## ScZrAl4 in F-43m, No. 216, using the ScZrGa4 cell parameters
HSE results
theoretical band gap: 0.00 eV

## Ba2Cu2Sn in C2/c, No. 15
r²SCAN results
nearest neighbours (Cu–Cu): 2.54 Å
nearest neighbours (Cu–Sn): 2.84 Å
nearest neighbours (Ba–Cu): 3.29 Å

## Pt2CrS6 in C2/m
r²SCAN+rVV10 results
elastic constant (C44): 38.1 GPa
elastic constant (C55): 9.8 GPa
elastic constant (C66): 4.6 GPa
elastic constant (C15): -1.8 GPa
elastic constant (C25): 12.7 GPa
elastic constant (C35): 9.7 GPa

## Ta2Cr3Cu in P63/mmc
r²SCAN results
net spin moment (with spin-orbit coupling): 0.27 μB per formula unit

## NbCoRhIn in F-43m, No. 216
r²SCAN results
states at the Fermi level: 0.14 per eV per atom

## MnPSe3 in R-3
r²SCAN+rVV10 results
field gradient Vzz (Se): 44.5 ×10²¹ V/m²
field gradient's asymmetry (Se): 0.05

## Bi14Mo5O36 in C2
r²SCAN results
formation energy: -1.67 eV/atom

## MnAu5 in Cmmm
r²SCAN results
elastic constant (C11): 166 GPa
elastic constant (C12): 128 GPa
elastic constant (C13): 134 GPa
elastic constant (C22): 164 GPa
elastic constant (C23): 134 GPa
elastic constant (C33): 163 GPa